Computed values

Al5N4As (R-3m, No. 166) was studied in PET-OMAD-S (machine-learned potential), where its volume of the unit cell (hexagonal axes, 30 atoms) equals 299.8 Å³. Within r2SCAN+D4, AlGaCl4 (P4/nbm, No. 125) is found to have a volume of the unit cell (12 atoms) of 319.4 Å³. Mn3Fe2IrSi6 (C2/m) was studied in SevenNet-0 (machine-learned potential), where its volume of the unit cell (Z = 2) equals 274.5 Å³. Within PET-OMAD-S (machine-learned potential), GaRu3 (P6_3/mmc, No. 194) is found to have a volume of the unit cell of 107.9 Å³ and a number of formula units Z of 2.